First-principles data

1. Bi₂ThO₄S(101̄4) surface in R3̄m, against: water: HSE06, with the vacuum from r2SCAN+rVV10 surface ionization potential from the HSE06 hybrid functional 5.71 eV, surface electron affinity (EA) from the HSE06 hybrid functional 2.67 eV